Ag2NiAu (space group Cmmm, #65) by PBEsol => volume of the conventional unit cell (Z = 2) 120.9 Å³
Ni2C (space group I4/mcm, #140) by AM05 => cell volume V (12 atoms) 100.6 Å³
MgBeH4 (space group Pnma, #62) by r2SCAN => unit-cell volume (24 atoms) 216.2 Å³, volume per atom 9.010 Å³
Gd3Si3B (space group Imm2, #44) by r2SCAN => unit cell volume (14 atoms) 269.8 Å³, volume per atom 19.27 Å³
Os3Ir (space group P63/mmc, #194) by r2SCAN => cell volume (8 atoms) 112.6 Å³
Sc4AsS4 (space group C2/m, #12) by HSEsol => unit cell volume 354.9 Å³, number of formula units Z 2
Cd3InAlS6 (space group R3m) by HSE06+D3(BJ) => volume of the conventional unit cell (hexagonal axes, Z = 3) 741.5 Å³
Pb2Cd2SnSe5 (space group P-1, #2) by MACE-MPA-0 (machine-learned potential) => cell volume (Z = 1) 269.2 Å³
Sc4IrAu2Zn (space group R-3m, #166) by r2SCAN => unit cell volume (hexagonal axes) 444.2 Å³, number of atoms in the cell 24
TlPb3 (space group Fm-3m, #225) by PBEsol => cell volume 475.3 Å³, number of formula units Z 4, volume per atom 29.70 Å³
InBi (space group Immm) by r2SCAN+rVV10 => unit cell volume 117.2 Å³, number of formula units Z 2
BaTaS3 (space group P63/mmc, #194) by SevenNet-l3i5 (machine-learned potential) => cell volume V (Z = 2) 240.8 Å³, volume per atom 24.08 Å³
TiWRuAl (space group F-43m, #216) by PBEsol => volume of the conventional unit cell (Z = 4) 231.8 Å³
VMn2Al (space group Fm-3m, #225) by AM05 (remark: doubtful) => volume of the conventional unit cell (16 atoms) 188.9 Å³, volume per atom 11.80 Å³
Zr3Si (space group Pm-3n, #223) by PBEsol => unit-cell volume (8 atoms) 155.2 Å³, volume per atom 19.40 Å³
strontium nitride hydride (Sr2NH) (space group Fd-3m, #227) by PET-OMAD-S (machine-learned potential) => cell volume V (Z = 16) 1223 Å³
Y3O4Br (space group Cmcm, #63) by r2SCAN+rVV10 => unit cell volume 548.2 Å³, number of formula units Z 4
K2NiF4-type strontium orthotitanate by WC => cell volume V 188.6 Å³, number of atoms in the cell 14, volume per atom 13.47 Å³
BiCrTaO6 (space group Cmm2, #35) by r2SCAN+U => unit-cell volume 438.5 Å³, number of formula units Z 4, volume per atom 12.18 Å³
CuAl2-type In2Cu by SevenNet-0 (machine-learned potential) => unit cell volume (12 atoms) 245.0 Å³
Ni3Mn2V(PO4)6 (space group R3, #146) by r2SCAN+U => unit cell volume (hexagonal axes, Z = 3) 1281 Å³
jacobsite (manganese ferrite) by PET-OMATPES (a learned potential that was trained on r2SCAN), at its own relaxed structure and not DFT's => unit cell volume (Z = 8) 600.9 Å³
Cs2Rb2Sc3F13 (space group P4/mmm, #123) by r2SCAN => unit cell volume (Z = 1) 380.4 Å³
Ga4NP2As (space group P3m1, #156) by PET-OMat-S (machine-learned potential) => unit cell volume 153.8 Å³, number of atoms in the cell 8